First-principles data

## LaRhCu2 [Pmmn]
r2SCAN results
interband ε2 (0.5 eV): 79
interband ε2 (0.75 eV): 46
interband ε2 (1 eV): 23
interband ε2 (1.25 eV): 22
interband ε2 (1.5 eV): 20
interband ε2 (2 eV): 18

## BaGa9Ir2 [P6/mmm]
r2SCAN results
interband ε2 (0.5 eV): 11
interband ε2 (0.75 eV): 9.1
interband ε2 (1 eV): 14
interband ε2 (1.25 eV): 22
interband ε2 (1.5 eV): 27
interband ε2 (2 eV): 40

## GaLa2Pd6 [R-3m]
r2SCAN results
interband ε2 (0.5 eV): 42
interband ε2 (0.75 eV): 24
interband ε2 (1 eV): 18
interband ε2 (1.25 eV): 19
interband ε2 (1.5 eV): 15
interband ε2 (2 eV): 18

## Lu5Ga3O [I4/mcm]
r2SCAN results
interband ε2 (3 eV): 6.7
interband ε2 (5 eV): 7.2

## OPtSc2Zr [P4/mmm]
r2SCAN results
interband ε2 (3 eV): 6.0
interband ε2 (5 eV): 9.1

## Y2Ni3IrGa4 [P-4m2]
r2SCAN results
interband ε2 (3 eV): 9.2
interband ε2 (5 eV): 6.8

## Ir3P4RhY2 [P-4m2]
r2SCAN results
interband ε2 (0.5 eV): 39
interband ε2 (0.75 eV): 24
interband ε2 (1 eV): 20
interband ε2 (1.25 eV): 19
interband ε2 (1.5 eV): 16
interband ε2 (2 eV): 15

## CuGaTa [I4/mmm]
r2SCAN results
interband ε2 (3 eV): 16
interband ε2 (5 eV): 11

## TaVMo2B4 [Amm2]
r2SCAN results
interband ε2 (0.5 eV): 56
interband ε2 (0.75 eV): 46
interband ε2 (1 eV): 32
interband ε2 (1.25 eV): 28
interband ε2 (1.5 eV): 27
interband ε2 (2 eV): 19

## BaNi5P2 [Immm]
r2SCAN results
interband ε2 (0.5 eV): 61
interband ε2 (0.75 eV): 32
interband ε2 (1 eV): 19
interband ε2 (1.25 eV): 17
interband ε2 (1.5 eV): 18
interband ε2 (2 eV): 16

## LaPt10Sr [Pmmm]
r2SCAN results
interband ε2 (0.5 eV): 77
interband ε2 (0.75 eV): 46
interband ε2 (1 eV): 49
interband ε2 (1.25 eV): 38
interband ε2 (1.5 eV): 30
interband ε2 (2 eV): 24

## YMg7 [P-6m2]
r2SCAN results
interband ε2 (0.5 eV): 155
interband ε2 (0.75 eV): 62
interband ε2 (1 eV): 42
interband ε2 (1.25 eV): 37
interband ε2 (1.5 eV): 33
interband ε2 (2 eV): 12

## PdAs3 [Im-3]
r2SCAN results
interband ε2 (3 eV): 15
interband ε2 (5 eV): 8.5

## HfIr2Nb [P4/mmm]
r2SCAN results
interband ε2 (3 eV): 24
interband ε2 (5 eV): 14

## Cu10ZnAl6 [P-31m]
r2SCAN results
interband ε2 (0.5 eV): 154
interband ε2 (0.75 eV): 46
interband ε2 (1 eV): 21
interband ε2 (1.25 eV): 15
interband ε2 (1.5 eV): 18
interband ε2 (2 eV): 19

## As2BaCu2Sr [P-3m1]
r2SCAN results
interband ε2 (0.5 eV): 0.18
interband ε2 (0.75 eV): 0.18
interband ε2 (1 eV): 0.22
interband ε2 (1.25 eV): 1.2
interband ε2 (1.5 eV): 5.9
interband ε2 (2 eV): 13

## CuPd4Y5 [P4/mmm]
r2SCAN results
interband ε2 (0.5 eV): 30
interband ε2 (0.75 eV): 14
interband ε2 (1 eV): 8.7
interband ε2 (1.25 eV): 11
interband ε2 (1.5 eV): 12
interband ε2 (2 eV): 7.1

## Al7PdSr2 [P-4m2]
r2SCAN results
interband ε2 (3 eV): 15
interband ε2 (5 eV): 4.8

## AgGa5Bi [P4/mmm]
r2SCAN results
interband ε2 (0.5 eV): 125
interband ε2 (0.75 eV): 104
interband ε2 (1 eV): 70
interband ε2 (1.25 eV): 53
interband ε2 (1.5 eV): 39
interband ε2 (2 eV): 21

## Nb5GeB2 [I4/mcm]
r2SCAN results
interband ε2 (3 eV): 17
interband ε2 (5 eV): 13

## Al3Ni2PtZr3 [P-62m]
r2SCAN results
interband ε2 (3 eV): 14
interband ε2 (5 eV): 9.0

## NiPtPuU [F-43m]
r2SCAN results
interband ε2 (3 eV): 22
interband ε2 (5 eV): 14

## Sc2W2C3 [C2/m]
r2SCAN results
interband ε2 (3 eV): 12
interband ε2 (5 eV): 9.0

## Hf3Ir12V [P4/mmm]
r2SCAN results
interband ε2 (0.5 eV): 51
interband ε2 (0.75 eV): 32
interband ε2 (1 eV): 35
interband ε2 (1.25 eV): 40
interband ε2 (1.5 eV): 31
interband ε2 (2 eV): 35